At the DFT (r2SCAN) level, the point defect V_O in amorphous SrTiO₃ (arithmetic mean over sites, Fermi level at EV, with respect to molecular O₂) (remark: the same calculation in HSE06 failed its lab check; a learned potential made the glass) shows a ΔHf of the defect, charge state +2 of -0.74 eV, a ΔHf of the defect, charge state +1 of 2.26 eV and a ΔHf of the defect, charge state 0 of 5.52 eV.
At the DFT (r2SCAN) level, Ag on In's site in amorphous In2O3 (mean over sites, Fermi level at the valence band's top, against fcc Ag and tetragonal In) (remark: the same calculation in HSE06 failed its lab check; a learned potential made the glass) shows a ΔHf of the defect, charge state +1 of 4.62 eV, a ΔHf of the defect, charge state 0 of 4.79 eV, a ΔHf of the defect, charge state -1 of 5.75 eV and a ΔHf of the defect, charge state -2 of 7.40 eV.
According to hybrid DFT (HSE06), the point defect Clᵢ in amorphous Al₂O₃ (arithmetic mean over sites, Fermi level at EV, with respect to molecular Cl₂) (remark: this method failed its lab check; a learned potential made the glass) has a ΔHf of the defect, charge state +1 of 0.49 eV, a ΔHf of the defect, charge state 0 of 2.40 eV and a ΔHf of the defect, charge state -1 of 3.65 eV.
At the DFT (r2SCAN) level, the point defect As_Ge in amorphous GeO₂ (averaged over sites, EF = E_VBM, chemical potentials from black As and bulk Ge) (remark: the same calculation in HSE06 failed its lab check; a learned potential made the glass) shows a ΔHf of the defect, charge state +1 of -0.24 eV, a ΔHf of the defect, charge state 0 of 2.69 eV and a ΔHf of the defect, charge state -1 of 4.82 eV.
At the hybrid DFT (HSE06) level, the point defect H_O in amorphous HfO₂ (avg. over sites, EF = 0 at the VBM, H₂ and O₂ molecule references) (remark: this method failed its lab check; a learned potential made the glass) shows a ΔHf of the defect, charge state +1 of 0.80 eV and a ΔHf of the defect, charge state 0 of 5.63 eV.
According to hybrid DFT (HSE06), the point defect Cl_O in amorphous HfSiO₄ (avg. over sites, EF = 0 at the VBM, Cl₂ and O₂ molecule references) (remark: this method failed its lab check; a learned potential made the glass) has a ΔHf of the defect, charge state +1 of -0.30 eV and a ΔHf of the defect, charge state 0 of 4.64 eV.
At the hybrid DFT (HSE06) level, the point defect Fᵢ in amorphous SiN₁.₃₃₃ (arithmetic mean over sites, Fermi level at EV, with respect to molecular F₂) (remark: this method failed its lab check in oxides; a learned potential made the glass) shows a ΔHf of the defect, charge state -1 of -0.69 eV.